DFT results

With HSE06 + spin-orbit coupling, we obtain for Ba3Sb2O (Pbam) a undoped Seebeck coefficient with scattering by density of states (600 K) of -87 μV/K and a undoped Seebeck coefficient with scattering by density of states (900 K) of -80 μV/K.
With dielectric-dependent PBE0, we obtain for 4H-SiC covered by amorphous Y0.9Ga0.1O1.5 (remark: a learned potential made the glass) a theoretical insulator gap of 5.677 eV.
With PET-OMat-S (machine-learned potential), we obtain for NiCuAl2 (P4/mmm, no. 123) a formation energy of -0.44 eV per atom.
Calculations on CaV2Ir2 (I4/mmm) with DFT-r2SCAN yield a nearest neighbours (V–Ir) of 2.46 Å and a nearest neighbours (Ca–Ir) of 3.26 Å.